Simulation summary

| Crystal | Symmetry | Method | Incompressibility [GPa] |
|---|---|---|---|
| MgTiAuCu | F-43m, #216 | rVV10 | 109 |